Computed values

SevenNet-0 (machine-learned potential) gives potassium tin sulfide (K4SnS4) [P-43m] a conventional cell volume of 290.9 Å³ and a number of formula units Z of 1.